DFT results

[r2SCAN] PbSi6 (space group Cmcm): volume of the conventional unit cell (28 atoms) = 547.1 Å³, volume per atom = 19.54 Å³
[r2SCAN] V2AsC (space group P63/mmc): volume of the conventional unit cell (8 atoms) = 94.21 Å³, volume per atom = 11.78 Å³